When rhombohedral ZnCoFe4O8 (space group R3m) is calculated with r²SCAN, the T_MFA is 709 K, the Weiss temperature θW is -862 K and the energy span of the magnon dispersion is 131 meV.
When InH2 (space group P1) is calculated with r2SCAN+rVV10, the formation energy per atom is 0.07 eV/atom.
When chalcopyrite Ga2AsP is calculated with r²SCAN (remark: signs depend on the cell's orientation), the piezoelectric stress coefficient e14 is 0.19 C/m² and the piezoelectric stress coefficient e36 is 0.19 C/m².
When nitrogen substituting for sulfur in hexagonal Y3CuGeS7 (space group P6_3) (site 2b at 1/3 2/3 0.79) is calculated with r2SCAN with HSE06 band edges (remark: further charges may be stable), the zero-phonon transition energy for electron capture by the q = 0 defect is 2.11 eV, the relaxation energy for electron capture in charge state 0 is 0.38 eV, the mean phonon energy Eph for capture of an electron by the 0 charge state is 23 meV, the Huang–Rhys factor S (lower bound, electron capture, q = 0) is 16.5, the classical energy barrier to non-radiative electron capture by the defect in charge state 0 is 1.97 eV and the luminescence peak if a centre of charge 0 captures an electron radiatively is 1.73 eV.
We ran r2SCAN+U on trigonal CaMn(PO4)2 (space group P-3) and found that its bulk-to-shear modulus ratio is 1.57, its speed of sound (longitudinal) is 6.07 km s⁻¹, its shear sound velocity is 3.56 km s⁻¹, its average acoustic velocity is 3.95 km s⁻¹, its Debye temperature is 526 K and its minimum lattice thermal conductivity is 1.5 W/m-K.
We ran LDA on hexagonal ZrZnCu (space group P-6m2) and found that its electronic density of states near the Fermi level (within about 0.2 eV) is 0.548 states/eV per atom and its average Fermi velocity is 4.363 10⁵ m/s.
When tetragonal Ac2HfN2S2 (space group I4/mmm) is calculated with SevenNet-l3i5+D3(BJ) (machine-learned potential), the C44 is 39.26 GPa, the ν (Hill average) is 0.291, the polycrystalline P-wave velocity is 5.044 km s⁻¹, the S-wave velocity of the polycrystalline material is 2.738 km s⁻¹ and the elastic Debye temperature θD is 339.2 K.
When tetragonal Zr2Pt2GaSb (space group I-42d) (+2.4% uniaxial strain along [110], other dimensions held) is calculated with DD-PBE0, the calculated E_gap is 1.18 eV.
When orthorhombic LaPtAg (space group Pmma) is calculated with r²SCAN, the interband ε2 at 0.5 eV is 46, the interband ε2 at 0.75 eV is 33, the interband ε2 at 1 eV is 24, the interband ε2 at 1.25 eV is 20, the interband ε2 at 1.5 eV is 16 and the interband ε2 at 2 eV is 12.
When Os on InGaAs2(001) is calculated with r2SCAN with HSE06 band edges (remark: this method failed a lab check: a barrier's change between two contacts on one III–V crystal; this method failed a lab check: a barrier's change between two nitrides or other such compounds on Si or Ge), the φBn is 0.11 eV and the φBp is 0.41 eV.
When AlCr3VS8 (space group R3m) is calculated with r²SCAN, the ΔE to next VB (same spin) is 0.24 eV.
We ran r2SCAN+rVV10 on trigonal BiS (bismuth monosulfide) (space group P-3m1) and found that its C11 is 87.0 GPa, its C12 is 33.2 GPa, its C13 is 25.1 GPa, its C33 is 30.8 GPa, its C44 is 19.1 GPa and its C14 is 10.2 GPa.
We ran r²SCAN on tetragonal TiIr2Ga (space group I4/mmm) (-3% uniaxial strain along [001]) and found that its calculated E_gap is 0.00 eV.
We ran r2SCAN+rVV10 on hexagonal Cr2AlC(0001) grown on cubic HfO2(111) and found that its shortest interatomic distance across the interface is 2.00 Å and its dipole potential step across the interface is 0.81 eV.
When monoclinic C18H14O (space group P2_1) is calculated with HSE06, the calculated E_gap is 3.30 eV.
When orthorhombic Ca2MgSbAs (space group Cmc2_1) is calculated with r2SCAN and r2SCAN+rVV10, the static relative permittivity is 14.7.
We ran r²SCAN on orthorhombic NbVMo6 (space group Amm2) and found that its main component Vzz of the EFG tensor at Nb is -0.60 ×10²¹ V/m², its η of the EFG at Nb is 0.46, its unsigned quadrupole coupling constant (QCC) of Nb is 4.67 MHz, its highest NQR transition frequency for Nb is 0.765 MHz, its main component Vzz of the EFG tensor at V is 0.27 ×10²¹ V/m² and its η of the EFG at V is 0.38.
We ran r2SCAN+rVV10 on tetragonal BaAg2S2 (space group I4_1/amd) and found that its main component Vzz of the EFG tensor at S is -7.14 ×10²¹ V/m², its η of the EFG at S is 0.23, its unsigned quadrupole coupling constant (QCC) of S is 12.0 MHz and its highest NQR transition frequency for S is 6.04 MHz.
We ran r²SCAN on orthorhombic TiCoZn2 (space group Pmmn) and found that its Ti 3d partial density of states at the Fermi level per eV per Ti atom is 0.73, its Co 3d partial density of states at the Fermi level per eV per Co atom is 0.52 and its Zn 3d partial density of states at the Fermi level per eV per Zn atom is 0.011.
We ran r2SCAN+rVV10 with HSE06 band edges on cubic CdTe(110) with a double perovskite Ca3WO6(10-1) overlayer and found that its valence band discontinuity ΔEv (positive if higher in the film) is -2.61 eV and its conduction band discontinuity ΔEc (positive if higher in the film) is 0.71 eV.
We ran r2SCAN+rVV10 on cubic VH2(111) grown on fcc Cu(100), coincidence cell 2 and found that its work of interfacial separation is 2.61 J m-2, its shortest interatomic distance across the interface is 1.71 Å and its ΔΦ (film relative to the substrate) is -0.0544 eV.
When MoAl4 (space group Cm) (at 300 K) is calculated with r²SCAN, the cutoff frequency for 50% of the phonon heat transport is 73 cm⁻¹ and the cutoff frequency for 90% of the phonon heat transport is 198 cm⁻¹.
When cubic PtF2 (platinum difluoride) (space group Pa-3) is calculated with vdW-DF-cx (remark: doubtful: it includes the strain energy of another functional's geometry), the formation energy per atom is -0.57 eV/atom.
When NiHf2S4 (space group Cm) (at 300 K) is calculated with r²SCAN, the lattice thermal conductivity along the a axis within a single 100 nm grain is 2.9 W/m-K, the κL ∥ b (within one 100 nm grain) is 6.0 W/m-K and the phonon thermal conductivity in the c direction inside one 100 nm grain is 4.6 W/m-K.
When tetragonal ZnMnTe2 (space group P-4m2) is calculated with r2SCAN+rVV10 and PBEsol+U (remark: signs depend on the cell's orientation), the piezoelectric stress coefficient e15 is 0.01 C/m² and the piezoelectric stress coefficient e31 is 0.08 C/m².
When a (001)-oriented monoclinic Cu2MgV2O8 surface (space group P2_1/c) (O-terminated, with Mg beneath, from the bulk band edges) is calculated with r²SCAN, the valence band maximum below the vacuum level is 6.56 eV.
We ran r²SCAN on monoclinic Cs2CaV2O7 (space group P2_1/c) and found that its volume is 18.4 Å^3/atom.
When MgHg3S4 (space group P-43m) is calculated with LDA, the minimum optical phonon frequency ω_min at the Γ point (imaginary modes negative) is 20.39 cm⁻¹.
We ran r²SCAN on MgCrTeO6 (space group P-31c) and found that its Cr 3d partial density of states at the Fermi level per eV per Cr atom is 0.91, its Te 5s partial density of states at the Fermi level per eV per Te atom is 0.005, its Te 5p partial density of states at the Fermi level per eV per Te atom is 0.010 and its O 2p partial density of states at the Fermi level per eV per O atom is 0.22.
We ran r²SCAN on AgZr3S6 (space group R-3) and found that its bulk modulus is 48 GPa.
When CsRbLi2S2 (space group P4mm) is calculated with HSE06, the electron effective mass m* is 0.35 m0.
When tetragonal Ti2Co3In (space group P4/mmm) is calculated with r²SCAN, the interband ε2 at 0.5 eV is 9.0, the interband ε2 at 0.75 eV is 13, the interband ε2 at 1 eV is 18, the interband ε2 at 1.25 eV is 25, the interband ε2 at 1.5 eV is 20 and the interband ε2 at 2 eV is 28.